Calculated properties

MACE-MPA-0 (machine-learned potential) gives Co2Pt7 (P-31m) a conventional cell volume (Z = 1) of 133.7 Å³.
HISS gives AgRhSr₂ (No. 123) a conventional cell volume (4 atoms) of 107.1 Å³.
r2SCAN+rVV10 gives Bi₂Ag₂YbCa (No. 156) a conventional cell volume (6 atoms) of 154.7 Å³.
r²SCAN predicts that PdTa (No. 129) has a conventional cell volume of 65.56 Å³ and a number of atoms in the cell of 4.
mBEEF gives RbKH₂F₄ (No. 97) a conventional cell volume of 236.9 Å³ and a number of atoms in the cell of 16.
SevenNet-l3i5 (machine-learned potential) predicts that Cu₃Lu₂Y (No. 123) has a conventional cell volume (6 atoms) of 119.5 Å³ and a volume per atom of 19.92 Å³.
PET-OMAD-S (machine-learned potential) predicts that CuRuTaTi (No. 216) has a conventional cell volume of 235.2 Å³ and a number of atoms in the cell of 16.
MACE-MPA-0 (machine-learned potential) predicts that CuInO (No. 67) has a conventional cell volume of 212.1 Å³, a number of atoms in the cell of 12 and a volume per atom of 17.67 Å³.
HSE06 predicts that GaRh₃ (No. 194) has a conventional cell volume of 109.0 Å³ and a number of formula units Z of 2.
r2SCAN+U predicts that La3WO7 (P21/m) has a conventional cell volume (22 atoms) of 326.9 Å³ and a volume per atom of 14.86 Å³.
WC predicts that 6H-SiC (P63mc) has a conventional cell volume (12 atoms) of 126.1 Å³.
PBE predicts that Hg₄SSeTe₂ (No. 25) has a conventional cell volume of 208.1 Å³, a number of formula units Z of 1 and a volume per atom of 26.01 Å³.
r2SCAN+rVV10 predicts that HgAu2Se2 (C2/m) has a conventional cell volume of 258.8 Å³ and a number of formula units Z of 2.
PBE predicts that Fe3PtNi2 (Cmmm) has a conventional cell volume (Z = 2) of 146.8 Å³ and a volume per atom of 12.23 Å³.
GFN1-xTB (tight binding) gives body-centered cubic elemental tin a conventional cell volume (2 atoms) of 39.36 Å³ and a volume per atom of 19.68 Å³.
PBEsol predicts that PuGa3 (Pm-3m) has a conventional cell volume (Z = 1) of 73.74 Å³ and a volume per atom of 18.44 Å³.
r2SCAN+D3(BJ) predicts that wurtzite boron monophosphide (No. 186) has a conventional cell volume (Z = 2) of 46.12 Å³.
PBEsol gives CuScO₂ (No. 12) a conventional cell volume (8 atoms) of 100.8 Å³.
PET-OMat-S (machine-learned potential) predicts that Au₂CaSr₃P₂ (No. 8) has a conventional cell volume of 497.6 Å³, a number of formula units Z of 2 and a volume per atom of 31.10 Å³.
HSE06+D3(BJ) predicts that Sn₂WS₅Te (No. 156) has a conventional cell volume of 183.7 Å³ and a number of atoms in the cell of 9.
PET-OMat-S (machine-learned potential) gives AuCu₂Mg₄Ge (No. 12) a conventional cell volume (Z = 2) of 271.1 Å³.
HSE06 predicts that ZnMgNa₂Sb₂ (No. 115) has a conventional cell volume of 159.0 Å³ and a number of formula units Z of 1.
r²SCAN predicts that Zn₂Co₃Ta₂ (No. 166) has a conventional cell volume (hexagonal axes) of 292.9 Å³ and a number of atoms in the cell of 21.
LDA predicts that GaCuW₄ (No. 97) has a conventional cell volume (12 atoms) of 172.7 Å³.